Crystal; Space group; Case; Theory; Result; experiment
TiN; P63/mmc; -; PBEsol with the coupling to phonons; electronic specific heat coefficient γ 2.83 mJ/(mol K²); TiN (Fm-3m): Sommerfeld coefficient 2.5 mJ/(mol K²) (low-temperature specific heat)
monoclinic SnGeRu₂Se₂; Pm, No. 6; element: Sn; a learned potential, harmonic, on a structure that the potential relaxed and DFT didn't; "first phononic band gap edge ratio from a machine-learned interatomic potential (upper/lower, 1 when there is no gap) 1; vibrational zero-point energy calculated with a machine learning force field 35.5 meV per atom; harmonic lattice entropy at 298 K from ML force field phonons 178.8 J/(mol K); centroid of the Sn partial VDOS from a machine-learned force field (MLFF) 153 cm⁻¹; single-axis rms vibrational amplitude of tin at 298 K with a machine learning interatomic potential 0.067 Å"; -
cubic intermetallic LiHf₆Be₂₂; Fm-3m, No. 225; -; a learned potential, harmonic, on a structure that the potential relaxed and DFT didn't; "first phononic band gap edge ratio from a machine-learned interatomic potential (upper/lower, 1 when there is no gap) 1.16; vibrational zero-point energy calculated with a machine learning force field 74.9 meV per atom; harmonic lattice entropy at 298 K from ML force field phonons 470 J/(mol K)"; -
cubic rubidium nickel fluoride Rb₂NiF₆; Fm-3m, No. 225; -; PBEsol, harmonic; "ratio of upper to lower edge frequency of the lowest phonon band gap (PBEsol, 1 if no gap) 1.85; zero-point vibrational energy calculated with PBEsol 48.2 meV per atom; harmonic lattice entropy at 298 K from PBEsol phonons 272.7 J/(mol K); isochoric heat capacity at T = 298 K from harmonic lattice dynamics (DFT-PBEsol) 189.0 J/(mol K); octahedral tilt frequency ω_tilt (PBEsol, negative if imaginary) 81 cm⁻¹"; -
Sr2NH; R-3m; -; PET-OMAD-S (machine-learned potential); "wavenumber of the lowest-lying optical phonon at the Brillouin zone centre (negative if imaginary) 120.6 cm⁻¹; αV/3 (300 K) 18.26 ×10⁻⁶ K⁻¹; average Grüneisen parameter at 300 K 1.423; constant-pressure heat capacity at 300 K 82.76 J/(mol K); 298.15 K entropy 98.00 J/(mol K)"; -
Zr2CN; R-3m; -; PBEsol, quasi-harmonic to first order, at constant pressure; Cp at 300 K (PBEsol) 78.4 J/(mol K); -
hexagonal SrPd₉Sb₂P₃; P6₃/mmc, No. 194; element: Sr; a learned potential, harmonic, on a structure that the potential relaxed and DFT didn't; "first phononic band gap edge ratio from a machine-learned interatomic potential (upper/lower, 1 when there is no gap) 1.07; vibrational zero-point energy calculated with a machine learning force field 29.5 meV per atom; harmonic lattice entropy at 298 K from ML force field phonons 566 J/(mol K); centroid of the Sr partial VDOS from a machine-learned force field (MLFF) 32 cm⁻¹; single-axis rms vibrational amplitude of strontium at 298 K with a machine learning interatomic potential 0.292 Å"; -
cubic cesium potassium magnesium fluoride CsKMg₂F₆; Fm-3m, No. 225; -; r2SCAN, quasi-harmonic to first order, at constant pressure, with the electrons' part, if any; r2SCAN-calculated heat capacity Cp at 300 K 227 J/(mol K); -
tetragonal Ti₅GeSb₂; I4/mcm, No. 140; -; PBEsol+DMFT at 600 K with a fixed double counting; "magnetic-ion PDOS normalized to the total DOS at the poorer DMFT gap edge (0 when the gap is absent or determined by a wide band) 0.0 %; electronic heat capacity coefficient by DMFT 21.6 mJ/(mol K²)"; -
B2 TiFe; -; -; PET-OMAD-S (machine-learned potential); "αV/3 (300 K) 9.144 ×10⁻⁶ K⁻¹; average Grüneisen parameter at 300 K 1.692; constant-pressure heat capacity at 300 K 45.60 J/(mol K); 298.15 K entropy 49.68 J/(mol K)"; heat capacity 46.75 J/(mol K) (298 K), standard entropy 52.7 J/(mol K) (cubic, 298 K)
trigonal CaGaGeH; P3m1, No. 156; -; DFT (PBEsol); 298.15 K entropy 107.44 J/(mol K); -
tetragonal zirconium fluoride Zr₅F₁₆; P4/nnc, No. 126; -; a learned potential, harmonic, at constant volume, on a structure that the potential relaxed and DFT didn't; harmonic heat capacity at 298 K by a learned potential 433 J/(mol K); -
Na2PtAs2; Cmcm; temperature: 600; PET-OMat, anharmonic (SCPH), on a structure that the potential relaxed and DFT didn't; "lattice vibrational entropy at T = 600 K (SCPH, ML force field) 294.5 J/(mol K); minimum T with no imaginary phonon modes (SCPH + MLIP) 0.0 K"; -
rock-salt TaC; -; -; DFT (PBEsol); "αV/3 (300 K) 5.154 ×10⁻⁶ K⁻¹; average Grüneisen parameter at 300 K 1.919; constant-pressure heat capacity at 300 K 37.18 J/(mol K); 298.15 K entropy 40.62 J/(mol K)"; linear thermal expansion coefficient 6.7 10⁻⁶/K (polycrystal, 298 to 1273 K), heat capacity 36.6 J/(mol K) (cubic), standard entropy 42.37 J/(mol K) (298 K)
AlB2-type TiB₂; -; -; PET-OMAD-S (machine-learned potential); "αV/3 (300 K) 5.464 ×10⁻⁶ K⁻¹; average Grüneisen parameter at 300 K 1.346; constant-pressure heat capacity at 300 K 44.43 J/(mol K); 298.15 K entropy 28.005 J/(mol K)"; linear thermal expansion coefficient 8.1 10⁻⁶/K (298 to 1573 K), heat capacity 43.8 J/(mol K), standard entropy 28.5 J/(mol K) (298.15 K)
monoclinic In₂Si₂O₇; C2/m, No. 12; -; DFT (PBEsol); "wavenumber of the lowest-lying optical phonon at the Brillouin zone centre (negative if imaginary) 106.8 cm⁻¹; αV/3 (300 K) 2.161 ×10⁻⁶ K⁻¹; average Grüneisen parameter at 300 K 0.436; constant-pressure heat capacity at 300 K 189.5 J/(mol K); 298.15 K entropy 189.6 J/(mol K)"; -
YbLuNi2; Fm-3m; -; a learned potential, quasi-harmonic to first order, at constant pressure, on a structure that the potential relaxed and DFT didn't; Cp at 300 K (MLIP) 98.8 J/(mol K); -
orthorhombic intermetallic MoPt₂; Immm, No. 71; -; DFT (PBEsol); "wavenumber of the lowest-lying optical phonon at the Brillouin zone centre (negative if imaginary) 110.8 cm⁻¹; αV/3 (300 K) 7.582 ×10⁻⁶ K⁻¹; average Grüneisen parameter at 300 K 2.587; constant-pressure heat capacity at 300 K 73.98 J/(mol K); 298.15 K entropy 105.57 J/(mol K)"; -
tetragonal Be₁₁SiB₂C₄; P-4m2, No. 115; -; r2SCAN+rVV10, harmonic; "upper-to-lower edge frequency ratio of the lowest phonon band gap (r2SCAN, 1 if no gap) 1; phonon zero-point energy computed with the r2SCAN functional 109.1 meV per atom; vibrational entropy S_vib at 298 K (r2SCAN) 131 J/(mol K)"; -
hexagonal HfB₂; -; -; DFT (PBEsol); "αV/3 (300 K) 4.684 ×10⁻⁶ K⁻¹; average Grüneisen parameter at 300 K 1.365; constant-pressure heat capacity at 300 K 48.30 J/(mol K); 298.15 K entropy 41.34 J/(mol K)"; linear thermal expansion coefficient 5.3 10⁻⁶/K (C32), heat capacity 11.89 cal/(mol K) (293 K), standard entropy 42.9 J/(mol K) (hexagonal, 298 K)
La3Au3Bi4; I-43d; -; PET-MAD, by thermodynamic integration; "melting point predicted by a universal machine-learning interatomic potential 1201 K; heat of fusion by a universal potential 185 kJ/mol; relative volume change upon melting from a universal machine-learning interatomic potential 4.3 %"; -
chalcopyrite Ga₂PAs; I-42d, No. 122; -; PET-OMAD-S (machine-learned potential); "wavenumber of the lowest-lying optical phonon at the Brillouin zone centre (negative if imaginary) 77.26 cm⁻¹; αV/3 (300 K) 3.941 ×10⁻⁶ K⁻¹; average Grüneisen parameter at 300 K 0.475; constant-pressure heat capacity at 300 K 90.72 J/(mol K); 298.15 K entropy 121.92 J/(mol K)"; GaP0.5As0.5 (alloy, F-43m): linear thermal expansion coefficient 5.91 10⁻⁶/K (lattice constant measurements)
Ga2HfO4; P2/m; -; PBEsol, quasi-harmonic to first order, at constant pressure; Cp at 300 K (PBEsol) 137.2 J/(mol K); -
cubic vanadium osmium antimonide V₁₄OsSb; Pm-3m, No. 221; -; a learned potential, quasi-harmonic to first order, at constant pressure, on a structure that the potential relaxed and DFT didn't; Cp at 300 K (MLIP) 370 J/(mol K); -